Calculated properties

Compound, Symmetry, System, Theory, Result
Sc6TeO12, R-3, interstitial O, hybrid DFT (HSE06), transition level above valence band (+2/+1) 0.60 eV; transition level below conduction band (+2/+1) 4.80 eV; transition level above valence band (+1/0) 1.22 eV; transition level below conduction band (+1/0) 4.18 eV; transition level above valence band (0/-2) 2.71 eV; transition level below conduction band (0/-2) 2.70 eV
Ta₃AuZn₂, "P4/mmm, #123", -, DFT (PBEsol), energy of formation -0.04 eV/atom